{"compound": "GdRhH3", "space_group": "Pm-3m, #221", "method": "r2SCAN", "conventional cell volume [Å³]": 49.55, "number of atoms in the cell": 5}